At the DD-PBE0 level, LaNaCs2F6 [I4/m] (lattice fixed to that of Rb2NaLaF6) shows a calculated smallest direct gap of 11.94 eV.